Q: What does r2SCAN+U give for LiMnF5 (space group Pmmn)?
A: The electron mass (along c) is 0.39 m_e and the electron mass (along a) is 27 m_e.